## As₇Ga₆Y in R3m, no. 160
HSE06 results
atomic volume: 24.2 A^3/atom

## HfS₂ in Fd-3m, no. 227, Nb atom occupying a Hf lattice site, growth conditions most conducive to defect formation
r2SCAN with HSE06 band edges results
formation energy (charge +1, Fermi level at VBM): -0.41 eV
formation energy (charge 0, Fermi level at VBM): 0.68 eV
formation energy (charge -1, Fermi level at VBM): 2.05 eV
formation energy (charge -2, Fermi level at VBM): 3.82 eV

## Ag₂K₂S₄Th in C2/m, no. 12
r2SCAN+rVV10 results
energy above hull (E_hull): 0.0 meV atom⁻¹
atomization energy per atom: 4.35 eV per atom
ρ: 4.89 g/cm^3
formation enthalpy with spin-orbit coupling: -1.370 eV per atom

## BiZnZr₆ in Pm-3, no. 200
r²SCAN results
N(E_F): 0.94 per eV per atom